Crystal, Space group, Theory, Remark, Result
Mg3 O1 S1 Se1, "Cc, #9", SevenNet-l3i5 (machine-learned potential), -, conventional cell volume 475.2 Å³; number of formula units Z 4
Al1 Bi1 H1 Rb1, "R3m, #160", DFT-r2SCAN, -, volume of the unit cell (hexagonal axes) 349.0 Å³; number of formula units Z 3
SrCa3Au4Sb4, Fmm2, PET-OMAD-S (machine-learned potential), -, volume of the unit cell (48 atoms) 1215 Å³
Al4 As8 In6 P1 Sb1, "P1, #1", PET-MAD-S 1.6 (machine-learned potential), -, cell volume V (20 atoms) 528.3 Å³; volume per atom 26.42 Å³
Cs2RbAlCl6, Fm-3m, r2SCAN+rVV10, -, unit-cell volume (40 atoms) 1236 Å³
As1 Ga1 In1 Sb1, "Pmm2, #25", PBE+D4, -, unit cell volume 115.4 Å³; number of formula units Z 1
K2TlInI4, P2/m, r2SCAN+rVV10, -, conventional cell volume 340.2 Å³; number of atoms in the cell 8
Bi1 Ga4 N1 P2, "Pmm2, #25", PET-OMat-S (machine-learned potential), -, volume of the unit cell (8 atoms) 167.1 Å³; volume per atom 20.88 Å³
CdZn2BeTe4, P-42m, r2SCAN+rVV10, -, unit cell volume 224.9 Å³; number of atoms in the cell 8
Al2 As3 In3 Sb2, "R3m, #160", SevenNet-l3i5 (machine-learned potential), -, volume of the conventional unit cell (hexagonal axes) 894.3 Å³; number of atoms in the cell 30; volume per atom 29.81 Å³
Al5 As6 Ga1, "P31m, #157", DFT-PBE, doubtful, unit cell volume (Z = 1) 282.3 Å³
Al1 In1 P2, "P3m1, #156", GFN1-xTB (tight binding), -, conventional cell volume 95.25 Å³; number of formula units Z 1
B2 Nb1 Ti2, "P4/mbm, #127", DFT-r2SCAN, -, unit cell volume 120.4 Å³; number of formula units Z 2; volume per atom 12.04 Å³
tausonite (strontium titanate), -, DFT-r2SCAN, -, unit cell volume 59.62 Å³; number of atoms in the cell 5
Ca3 S4 Y1, "I4/mmm, #139", DFT-PBEsol, -, unit-cell volume 344.8 Å³; number of atoms in the cell 16
Mo4Ag, I4/m, DFT-PBEsol, -, cell volume V (Z = 2) 156.3 Å³